Computed values

Formula, Space group, Functional, Result
rhombohedral BHf3N, "R3m, no. 160", OFR2, "volume of the unit cell (hexagonal axes, 15 atoms) 222.4 Å³; volume per atom 14.82 Å³"
rock-salt LaS, Fm-3m, r2SCAN, volume of the unit cell 204.9 Å³; number of atoms in the cell 8